First-principles data

At the HSE06 level, cubic CoNi<sub>5</sub>O<sub>8</sub> (space group No. 216) (+2% biaxial strain in the (111) plane) (remark: doubtful: the run may have ended in a false, metastable or unconverged electronic or spin state) shows a largest local spin magnetic moment μ<sub>spin</sub> of 2.468 μB.